Simulation summary

Within PET-OMat-S (machine-learned potential), Ba2ZnTeO6 [Fm-3m] is found to have a unit-cell volume of 564.2 Å³, a number of atoms in the cell of 40 and a volume per atom of 14.10 Å³.

Within GGA-PBE, Ca5Ni9As7 [P-6] is found to have a cell volume (Z = 1) of 354.3 Å³.

Within GGA-PBEsol, SrPdCu4 [P-6m2] is found to have a cell volume of 94.62 Å³ and a number of atoms in the cell of 6.

Within r²SCAN, KNaCdTe2 [P3m1] is found to have a cell volume of 172.3 Å³ and a number of formula units Z of 1.